DFT results

crystal  symmetry  functional  result
Ga3P2As  P3m1  r²SCAN  cell volume V (Z = 1) 126.3 Å³; volume per atom 21.05 Å³
Pb2CdMgO4  #107  r2SCAN+rVV10  cell volume V 840.9 Å³; number of formula units Z 6; volume per atom 17.52 Å³